{"compound": "orthorhombic OsB2", "space_group": "Pmmn", "method": "r²SCAN+rVV10", "total spin moment per formula unit [μB]": 0.00}
{"compound": "tetragonal FeIr4ZnGa2", "space_group": "P4/mmm, No. 123", "method": "vdW-DF2", "magnetic moment [μB/formula unit]": 4.17}